Computed values

crystal  space group  case  method  linear specific heat coefficient γ [mJ/(mol K²)]
Ti$_{2}$Au  I4/mcm, No. 140  -  PBEsol+DMFT  13.449
NiAu  R$\bar{3}$m, No. 166  using the PtAu cell parameters  PBEsol+DMFT  53.18
D019 WCo$_{3}$  -  -  PBEsol+DMFT  19.044
ScRuGe  P-62m  -  PBEsol+DMFT  2.229
PtCo5Al6  Cmmm  on the lattice of PtRu5Al6  PBEsol+DMFT  55.56
HfTi2N2  Immm  -  PBEsol+DMFT  5.760
Ru$_{2}$Ni$_{2}$Cu  P$\bar{3}$m1, No. 164  -  PBEsol+DMFT  20.830
CrCo$_{7}$  P4/mmm, No. 123  (001) biaxial strain, ε = -3%  PBEsol+DMFT  70.960
Cu3Au-type VPt$_{3}$  -  -  PBEsol+DMFT  42.44
MgNi4Sb  F-43m  -  PBEsol+DMFT  17.442
TiTaPt$_{2}$Al$_{4}$  Pmm2, No. 25  -  PBEsol+DMFT  15.744
La$_{3}$V$_{2}$N$_{6}$ (1 0 1) surface  I4/mmm, No. 139  7.6-Å-thick slab  PBEsol+DMFT  7.00